Calculated properties

| Compound | Space group | Method | Result |
|---|---|---|---|
| orthorhombic KCNS | - | PET-OMAD-S (machine-learned potential) | unit cell volume 328.3 Å³; number of formula units Z 4; volume per atom 20.52 Å³ |
| PbCdBr2I2 | C2/m | PET-MAD-S 1.6+D3(BJ) (machine-learned potential) | unit cell volume (12 atoms) 428.0 Å³; volume per atom 35.67 Å³ |
| half-Heusler LiZnAs | F-43m | r2SCAN+rVV10 | unit cell volume (Z = 4) 203.8 Å³ |
| rhombohedral Ho6WO12 | No. 148 | r²SCAN | cell volume (hexagonal axes, 57 atoms) 755.2 Å³ |
| trigonal ordered GaP0.5As0.5 | No. 156 | PBEsol | cell volume (4 atoms) 85.32 Å³ |
| hexagonal KVWCl6 | No. 174 | r2SCAN+U+rVV10 | cell volume V 501.3 Å³; number of formula units Z 2 |
| tetragonal UP2S6 | No. 84 | r2SCAN+rVV10 | volume of the unit cell (18 atoms) 455.0 Å³ |
| tetragonal Co3Pd2Si5 | No. 123 | r2SCAN+rVV10 | volume of the conventional unit cell 116.7 Å³; number of formula units Z 1 |